Crystal; Space group; System; Method; Remark; Result
VFeO₃; R3c; under biaxial strain of -1.5% in the (0001) plane; SevenNet-l3i5 (machine-learned potential); -; "energy relative to the unstrained structure 3.095 meV atom⁻¹; average in-plane stress (σxx + σyy)/2 (tensile > 0) -3.098 GPa"
pseudobrookite magnesium dititanate; -; under biaxial strain of -2% in the (100) plane; rigid-ion Morse (force field); -; "energy relative to the unstrained structure 6.446 meV atom⁻¹; average in-plane stress (σxx + σyy)/2 (tensile > 0) -4.528 GPa"
rhombohedral antimony; R3̄m; +2% equibiaxial strain in (0001), other strain components zero; PET-OMAD-S (machine-learned potential); -; "energy relative to the unstrained structure 7.713 meV atom⁻¹; average in-plane stress (σxx + σyy)/2 (tensile > 0) 2.036 GPa"
ordered In₀.₂Ga₀.₈As; R3m; [11̄00] axis strained uniaxially by +0.8%; PET-OMat-S (machine-learned potential); -; "energy relative to the unstrained structure 0.443 meV atom⁻¹; longitudinal stress in uniaxial tension (+) or compression (−) 0.699 GPa"
ZnSiN₂ (zinc silicon nitride); R3̄m; +3% axial strain along [11̄00] at fixed cross-section; DFT (PBEsol); -; "energy relative to the unstrained structure 11.28 meV atom⁻¹; longitudinal stress in uniaxial tension (+) or compression (−) 14.45 GPa"
33R-silicon carbide; R3m; [112̄0] axis strained uniaxially by +1.5%; DFT (PBEsol); -; "energy relative to the unstrained structure 3.251 meV atom⁻¹; longitudinal stress in uniaxial tension (+) or compression (−) 6.699 GPa"
cubic boron phosphide; -; +1.5% equibiaxial strain in (110), other strain components zero; PET-OMAD-S (machine-learned potential); -; "energy relative to the unstrained structure 6.578 meV atom⁻¹; average in-plane stress (σxx + σyy)/2 (tensile > 0) 5.903 GPa"
rock-salt magnesium oxide; -; under biaxial strain of +2.4% in the (001) plane; PET-OMAD-S (machine-learned potential); -; "energy relative to the unstrained structure 9.990 meV atom⁻¹; average in-plane stress (σxx + σyy)/2 (tensile > 0) 6.657 GPa"
fcc palladium; -; +2.25% equibiaxial strain in (001), other strain components zero; GFN1-xTB (tight binding); -; "energy relative to the unstrained structure 14.85 meV atom⁻¹; average in-plane stress (σxx + σyy)/2 (tensile > 0) 6.001 GPa"
9R Li; R-3m; +3.38% shear strain between [11-20] and [0001]; MEAM (force field); -; "energy relative to the unstrained structure 0.320 meV atom⁻¹; shear stress 0.142 GPa"
Ta3Nb2Ru5; P4/mmm; -1% biaxial strain in the (110) plane; DFT (PBEsol); doubtful; energy relative to the unstrained structure 2.911 meV atom⁻¹
zinc-blende InP; F-43m; +2.4% uniaxial strain along [111], other dimensions held; SevenNet-l3i5+D3(BJ) (machine-learned potential); -; "energy relative to the unstrained structure 5.663 meV atom⁻¹; longitudinal stress in uniaxial tension (+) or compression (−) 2.897 GPa"
theta-alumina; -; under biaxial strain of +1.5% in the (001) plane; rigid-ion Morse (force field); -; "energy relative to the unstrained structure 4.461 meV atom⁻¹; average in-plane stress (σxx + σyy)/2 (tensile > 0) 5.360 GPa"
B₂AsSb; P4̄m2; -2.25% equibiaxial strain in (001), other strain components zero; DFT (PBEsol); -; "energy relative to the unstrained structure 15.45 meV atom⁻¹; average in-plane stress (σxx + σyy)/2 (tensile > 0) -7.262 GPa"
wurtzite indium nitride; P6₃mc; under biaxial strain of +2.4% in the (0001) plane; TPSS; -; "energy relative to the unstrained structure 11.83 meV atom⁻¹; average in-plane stress (σxx + σyy)/2 (tensile > 0) 5.119 GPa"
ordered Nb₀.₇₅Ta₀.₂₅O₂; C222; shear strain of +0.75% between the [100] and [001] directions; PET-MAD-S 1.6 (machine-learned potential); -; "energy relative to the unstrained structure 0.456 meV atom⁻¹; shear stress 1.636 GPa"
ordered Sn₀.₅Ge₀.₂₅Si₀.₂₅; P4̄m2; under biaxial strain of +2.4% in the (001) plane; DFT (PBE); -; "energy relative to the unstrained structure 8.085 meV atom⁻¹; average in-plane stress (σxx + σyy)/2 (tensile > 0) 1.938 GPa"
hawleyite (cadmium sulfide); -; under biaxial strain of +1.5% in the (001) plane; DFT (PBE); -; "energy relative to the unstrained structure 1.649 meV atom⁻¹; average in-plane stress (σxx + σyy)/2 (tensile > 0) 0.694 GPa"
AlB2-type niobium diboride; P6/mmm; [0001] axis strained uniaxially by +1%; MACE-MPA-0 (machine-learned potential); -; "energy relative to the unstrained structure 0.724 meV atom⁻¹; longitudinal stress in uniaxial tension (+) or compression (−) 2.450 GPa"
Al₂BAs₃; I4̄m2; under biaxial strain of -0.5% in the (110) plane; PBEsol+D3(BJ); -; "energy relative to the unstrained structure 0.415 meV atom⁻¹; average in-plane stress (σxx + σyy)/2 (tensile > 0) -0.697 GPa"
ordered Si₀.₅Sn₀.₅; P6₃mc; under biaxial strain of +0.75% in the (0001) plane; r2SCAN meta-GGA; -; "energy relative to the unstrained structure 1.457 meV atom⁻¹; average in-plane stress (σxx + σyy)/2 (tensile > 0) 1.138 GPa"
α-magnesium; -; under biaxial strain of -3% in the (0001) plane; DFT (PBEsol); doubtful; energy relative to the unstrained structure 6.316 meV atom⁻¹
B₃N₂As; I4̄m2; under biaxial strain of +1.6% in the (001) plane; GFN1-xTB (tight binding); -; "energy relative to the unstrained structure 7.238 meV atom⁻¹; average in-plane stress (σxx + σyy)/2 (tensile > 0) 8.563 GPa"
AlB₃N₄; P4̄3m; shear strain of +1.12% between the [110] and [001] directions; GFN1-xTB (tight binding); -; "energy relative to the unstrained structure 0.609 meV atom⁻¹; shear stress 2.410 GPa"
gamma-titanium aluminide; -; under biaxial strain of +3% in the (001) plane; DFT (PBEsol); doubtful; energy relative to the unstrained structure 12.81 meV atom⁻¹
Ga₄Ni₃; C2/m; shear strain of +4.5% between the [010] and [100] directions; PET-OMat-S (machine-learned potential); -; "energy relative to the unstrained structure 2.107 meV atom⁻¹; shear stress 1.002 GPa"
PdLi₂O₂; Immm; [010] axis strained uniaxially by -1.5%; DFT (PBE); -; "energy relative to the unstrained structure 0.945 meV atom⁻¹; longitudinal stress in uniaxial tension (+) or compression (−) -1.886 GPa"
Al₂NP; P3m1; under biaxial strain of -2% in the (0001) plane; PET-OMat-S (machine-learned potential); -; "energy relative to the unstrained structure 7.332 meV atom⁻¹; average in-plane stress (σxx + σyy)/2 (tensile > 0) -4.074 GPa"
ordered Si₀.₅Ge₀.₅; Pmna; under biaxial strain of -2% in the (001) plane; DFT (PBEsol); -; "energy relative to the unstrained structure 8.390 meV atom⁻¹; average in-plane stress (σxx + σyy)/2 (tensile > 0) -3.199 GPa"
C (carbon); Fd3̄m; [001] axis strained uniaxially by -0.8%; RPBE; -; "energy relative to the unstrained structure 1.225 meV atom⁻¹; longitudinal stress in uniaxial tension (+) or compression (−) -8.074 GPa"
SnGe₂Si₃N₈; Pm; [001] axis strained uniaxially by -2%; DFT (PBE); -; "energy relative to the unstrained structure 3.340 meV atom⁻¹; longitudinal stress in uniaxial tension (+) or compression (−) -4.321 GPa"
antifluorite sodium telluride; -; [110] axis strained uniaxially by -0.8%; DFT (PBE); -; "energy relative to the unstrained structure 0.207 meV atom⁻¹; longitudinal stress in uniaxial tension (+) or compression (−) -0.246 GPa"